r2SCAN+rVV10 predicts that C₁₂H₁₂ClCuN₄O₄S₄ (P1̄) has an energy above the convex hull of 544 meV/atom, an atomization energy per atom of 4.39 eV atom⁻¹ and a ρ of 1.88 g cm⁻³.

r2SCAN+rVV10 predicts that ITeV (P2₁/m) has an in-plane m_h* of 1.7 m₀, a hole density-of-states effective mass of 1.1 m₀, an effective valence band density of states (300 K) of 3e+19 cm^-3, a separation of the two highest valence bands in the VBM spin channel of 0.33 eV and a ΔE to VB top of opposite spin of 0.24 eV.

DFT (PBEsol) predicts that CdCrF6 (R-3) has a largest atomic spin magnetic moment of 1.696 μ_B.

DFT (PBEsol) predicts that TiAlN2 (R-3m) has an E_form of -1.55 eV atom⁻¹.

r2SCAN meta-GGA gives YbAgGa2 (Pnma) an Im ε_inter at ħω = 0.5 eV of 56, an Im ε_inter at ħω = 0.75 eV of 45, an Im ε_inter at ħω = 1 eV of 20, an Im ε_inter at ħω = 1.25 eV of 18, an Im ε_inter at ħω = 1.5 eV of 22 and an Im ε_inter at ħω = 2 eV of 26.

r2SCAN meta-GGA predicts that CeO₄Sr₂ (Pbam) has a vibrational free energy at 50 K of 48 meV/atom, a vibrational free energy at 100 K of 45 meV/atom, a vibrational free energy at 200 K of 33 meV/atom, a vibrational free energy at 298 K of 11 meV/atom, a vibrational free energy at 600 K of -94 meV/atom and a vibrational free energy at 1000 K of -293 meV/atom.

r2SCAN meta-GGA gives SrIn2 (P63/mmc) a B_0 of 40 GPa.

DFT (PBEsol) predicts that the (110) surface plane of Ga₄Mn₅V (P4/mmm) (4.0 Å thick layer) (remark: doubtful) has an average nearest-neighbor distance ⟨d_NN⟩ of 2.504 angstrom, a film thickness t from the outermost nuclear positions of 2.982 angstrom and a minimum interatomic distance of 2.380 angstrom.

DFT (PBEsol) predicts that Al₂As₂In₂NP (Pmm2) has a calculated bandgap of 0.00 eV.

r2SCAN meta-GGA predicts that AlB₄Tm (Pbam) has a first-neighbor distance r(B–B) of 1.72 angstrom, an Al–B nearest-neighbor distance of 2.27 angstrom and a Tm–B nearest-neighbor distance of 2.60 angstrom.

r2SCAN meta-GGA predicts that PdSn₃Sr₂ (Cm) has a Sr 4d contribution to N(E_F) in states per eV per Sr atom of 0.19, a Pd 4d contribution to N(E_F) in states per eV per Pd atom of 0.14, a Sn 5s contribution to N(E_F) in states per eV per Sn atom of 0.040 and a Sn 5p contribution to N(E_F) in states per eV per Sn atom of 0.28.

MACE-MPA-0 (machine-learned potential) gives As₃CdO₆Tl (R3) a lowest zone-center optical phonon frequency (negative if imaginary) of 42.06 cm^-1.